Formula & Theory & Remark & Result & experiment \\
\hline
Pnma BaBr2(101) on Pna21 MgSiN2(100) & r2SCAN+rVV10 with HSE06 band edges & - & valence offset (film less substrate) -0.48 eV; conduction offset (film less substrate) -0.88 eV & - \\
Si$_{2}$N$_{2}$O(010) (Cmc2$_{1}$)/SiO$_{2}$(101) (I$\bar{4}$2d) interface & r2SCAN+rVV10 with HSE06 band edges & - & valence offset (film less substrate) 1.67 eV; conduction offset (film less substrate) 0.50 eV & - \\
MoO$_{3}$(100) (Pnma)/Bi$_{2}$Te$_{3}$(0001) (R$\bar{3}$m) interface & r2SCAN+rVV10 with HSE06 band edges & - & valence offset (film less substrate) -2.50 eV & - \\
Mg$_{2}$GeO$_{4}$(111) (Fd$\bar{3}$m)/BiNbO$_{4}$(010) (Pnna) interface & r2SCAN+rVV10 with HSE06 band edges & - & valence offset (film less substrate) -0.419 eV; conduction offset (film less substrate) 0.689 eV & - \\
MgF$_{2}$(101) (P4$_{2}$/mnm)/MgH$_{2}$(101) (P4$_{2}$/mnm) interface, coincidence cell 3 & r2SCAN+rVV10 with HSE06 band edges & - & valence offset (film less substrate) -3.71 eV; conduction offset (film less substrate) 1.04 eV & - \\
P-4m2 InGaSb2(112) [zincblende (110)] on P-4m2 CdZnTe2(112) [zincblende (110)], fit 2 & r2SCAN+rVV10 & not checked against measurements & valence offset (film less substrate) 0.67 eV; conduction offset (film less substrate) -0.60 eV & - \\
I-42d CuGaTe2(110) on F-43m CdSe(110) & r2SCAN+rVV10 with dielectric-dependent hybrid r2SCAN band edges & - & valence offset (film less substrate) 1.38 eV & - \\
In$_{4}$Sn$_{3}$O$_{12}$(001) (P$\bar{1}$)/Li$_{2}$Se(111) (Fm$\bar{3}$m) interface & r2SCAN+rVV10 with HSE06 band edges & - & valence offset (film less substrate) -2.43 eV; conduction offset (film less substrate) -3.33 eV & - \\
ZnSnP$_{2}$(110) (I$\bar{4}$2d)/GaAs(110) (F$\bar{4}$3m) interface & r2SCAN+rVV10 & not checked against measurements & valence offset (film less substrate) -0.26 eV; conduction offset (film less substrate) 0.10 eV & the interface of GaAs with ZnSnP2: valence band offset 0.13 eV (in size, staggered gaps), conduction band offset 0.03 eV (GaAs's edge is the higher, staggered gaps) \\
HfS$_{2}$(0001) (P$\bar{3}$m1)/InSe(0001) (R3m) interface & r2SCAN+rVV10 with HSE06 band edges & - & valence offset (film less substrate) -0.870 eV; conduction offset (film less substrate) -0.148 eV & - \\
I41/a SrZnF4(001) on Fd-3m Si(100) & r2SCAN+rVV10 with HSE06 band edges & - & valence offset (film less substrate) -5.49 eV; conduction offset (film less substrate) 1.05 eV & - \\
RuGa$_{2}$(001) (Fddd)/InP(111)B (F$\bar{4}$3m) interface & r2SCAN+rVV10 with HSE06 band edges & - & valence offset (film less substrate) 1.22 eV; conduction offset (film less substrate) 0.429 eV & - \\
SnTe(100) (Fm$\bar{3}$m)/MnTe(10$\bar{1}$0) (P6$_{3}$/mmc) interface & r2SCAN+rVV10 with HSE06 band edges & - & valence offset (film less substrate) 0.973 eV; conduction offset (film less substrate) 0.163 eV & - \\
I-42d CuInS2(101) on P-4m2 InGaAs2(100) [zincblende (110)] & r2SCAN+rVV10 with HSE06 band edges & - & valence offset (film less substrate) -0.38 eV; conduction offset (film less substrate) 0.25 eV & - \\
Pm-3m K3AuO(110) on R-3m RbLaS2(10-14) & r2SCAN+rVV10 with HSE06 band edges & - & valence offset (film less substrate) -0.48 eV; conduction offset (film less substrate) -2.50 eV & - \\
As$_{2}$S$_{3}$(010) (P2$_{1}$/c)/Cu$_{2}$O(110) (Pn$\bar{3}$m) interface & r2SCAN+rVV10 with HSE06 band edges & - & valence offset (film less substrate) -1.28 eV; conduction offset (film less substrate) -0.531 eV & - \\